crystal  space group  theory  remark  net magnetic moment [μB per formula unit]
AcRuGa₂  P2₁/m  r²SCAN  -  0.00
TiV2MoZn2C2  P3m1  r²SCAN  the magnetic order is undecided  0.19
CrRuSbO₆  P4₂nm  r²SCAN  -  1.00
Mn₂Hf₂CSi₂  I4/mmm  LDA  another spin order may be lower  1.56
perovskite RbMnF₃  -  PBE0  in its own antiferromagnetic order  0.00
Y₅CuBi₃  P6̄2m  r2SCAN+rVV10  -  2.18
BaCuO3  P63/mmc  LDA  -  0.00
Zr9Mn7Tl2In12  Fm-3m  PBE  another spin order may be lower  8.19
Cu₂In₂Sn  I4/mmm  r²SCAN  -  0.00
NaIn₂Ga  P4/mmm  r2SCAN+rVV10  -  0.00
Cs2RhCl5  P4/mmm  revTPSS  -  0.33
LiBeP  P4/nmm  r²SCAN  -  0.00
Mn₂Fe₂PtNi  Amm2  r²SCAN  doubtful: it relaxed to a cell whose proportions differ from the given one's by over 8%; another spin order may be lower  14.69
Cd₃ZnTe₄  P4̄3m  r2SCAN+rVV10  -  0.00
Fe₄PdPtNi₁₀  P2/m  EV93  another spin order may be lower  19.52
Li₂MgCl₄  Cmmm  r2SCAN+rVV10  -  0.00
Sr₂CrO₅  C2/m  r2SCAN+U  -  0.00
C15 ZrMn₂  Fd3̄m  PBE  -  1.47
FePt₂In  P4/mmm  PBEsol  not the ground state  3.31
Cs₆Fe₂Cl₇F₅  P4/mmm  r2SCAN+U+rVV10  -  0.00
Ba₄SrFeOs₂O₁₂  R3̄m  r2SCAN+U  -  0.00
Ti₂FeAuCo₂Al₂  P4̄m2  r²SCAN  not the ground state; doubtful: the cell isn't fully relaxed  2.01
LaRu₂P  Cmcm  r²SCAN  the magnetic order is undecided  0.00
AgCo2Sn  F-43m  RPBE  another spin order may be lower  2.99